Simulation summary

Ca3Cd3PdO8 (space group R-3m); r2SCAN; average Ca Bader charge 1.56 e; average Cd Bader charge 1.24 e; average Pd Bader charge 1.40 e; average O Bader charge -1.22 e